First-principles data

compound, space group, method, result
TaNb5N6, Imm2, SevenNet-0 (machine-learned potential), unit cell volume 265.6 Å³; number of atoms in the cell 24
NSnTi2, R-3m, HSE06, "unit cell volume (hexagonal axes, Z = 3) 174.2 Å³; volume per atom 14.52 Å³"
A15 Mo3Sn, Pm-3n, LAK, unit cell volume 137.9 Å³; number of atoms in the cell 8
VPt3, Pm-3m, CHGNet 0.3.0 (machine-learned potential), unit cell volume 59.98 Å³; number of atoms in the cell 4; volume per atom 15.00 Å³